Within r2SCAN+rVV10 with HSE06 band edges, tetragonal BaTiO$_{3}$(100) on top of cuprite Cu$_{2}$O(110) is found to have a valence offset (film less substrate) of -2.33 eV and a conduction offset (film less substrate) of -0.993 eV.

Within r2SCAN+rVV10 with HSE06 band edges, I4/mmm Ba2ZnN2(001) on R-3m NaInSe2(10-14) is found to have a valence offset (film less substrate) of 1.36 eV and a conduction offset (film less substrate) of 0.762 eV.

Within r2SCAN+rVV10 with HSE06 band edges, trigonal CaI$_{2}$(0001) on top of hexagonal MoTe$_{2}$(0001) is found to have a valence offset (film less substrate) of -1.85 eV and a conduction offset (film less substrate) of 1.22 eV.

cubic Si(110) on top of zinc-blende BeTe(110) was studied in r2SCAN+rVV10 with HSE06 band edges, where its valence offset (film less substrate) equals 0.249 eV and its conduction offset (film less substrate) equals -1.02 eV.